crystal	symmetry	theory	result
VCuO4	Imma	PET-OMat-S (machine-learned potential)	unit cell volume 281.5 Å³; number of formula units Z 4; volume per atom 11.73 Å³
Cs3Bi (caesium bismuthide)	Fm-3m	GGA-PBE	cell volume V 861.9 Å³; number of atoms in the cell 16
Ru2PdNi3GeSi2	Ama2	GGA-PBEsol	unit cell volume (36 atoms) 440.3 Å³; volume per atom 12.23 Å³
Pt2Mo-type VNi2	Immm	GGA-PBE	volume of the conventional unit cell 68.71 Å³; number of atoms in the cell 6
AuIn2	Fm-3m	rSCAN	conventional cell volume 286.4 Å³; number of atoms in the cell 12
β-copper mercury iodide	-	GFN1-xTB (tight binding)	unit cell volume 468.7 Å³; number of atoms in the cell 14; volume per atom 33.48 Å³
InAlNSb	P3m1	r²SCAN	unit cell volume 86.29 Å³; number of formula units Z 1; volume per atom 21.57 Å³
Mg4Mn3Ga3	Im-3	r²SCAN	cell volume V (160 atoms) 2818 Å³; volume per atom 17.61 Å³
ZnAl2S4 (zinc thioaluminate)	P21	r²SCAN	unit cell volume 295.7 Å³; number of atoms in the cell 14; volume per atom 21.12 Å³
Y6Mg6N4Se7Br2F2	C2/m	r²SCAN	cell volume V (54 atoms) 1056 Å³; volume per atom 19.56 Å³
Ag2CdGeS3Se	Cm	LC-ωPBE	unit cell volume (16 atoms) 370.4 Å³
OsBiSe	P21/c	SevenNet-l3i5 (machine-learned potential)	volume of the conventional unit cell (12 atoms) 261.9 Å³
Mg2GaSbN4	Pmn21	r2SCAN+rVV10	volume of the unit cell 204.0 Å³; number of formula units Z 2
TiVCN	R3m	r²SCAN	cell volume (hexagonal axes, 12 atoms) 111.0 Å³; volume per atom 9.250 Å³
Hf4C3N	Cmmm	rMS-RPBEl	conventional cell volume 195.8 Å³; number of atoms in the cell 16
KAlSTe	I212121	PET-OMAD-S (machine-learned potential)	conventional cell volume (Z = 4) 482.3 Å³
HfNi7	P-6m2	PET-OMat-S (machine-learned potential)	unit cell volume 94.44 Å³; number of atoms in the cell 8; volume per atom 11.81 Å³
NaAcTe2	R-3m	TM	unit-cell volume (hexagonal axes) 426.3 Å³; number of atoms in the cell 12
PdTeSe	P21/m	r²SCAN	volume of the conventional unit cell 136.4 Å³; number of atoms in the cell 6
Tl4WO5	P-1	HSE	unit-cell volume 400.8 Å³; number of atoms in the cell 20; volume per atom 20.04 Å³
TlGe3TeI5	Pm	optB86b-vdW	cell volume 357.6 Å³; number of atoms in the cell 10; volume per atom 35.76 Å³
Sb4S3Te3	R3m	PBE+D3(BJ)	cell volume V (hexagonal axes) 816.5 Å³; number of atoms in the cell 30; volume per atom 27.22 Å³
Fe2(SO4)3	P21/c	r2SCAN+U	unit cell volume 835.0 Å³; number of atoms in the cell 68
Al5PAs4	R3m	GGA-PBEsol	volume of the conventional unit cell (hexagonal axes) 672.4 Å³; number of atoms in the cell 30; volume per atom 22.41 Å³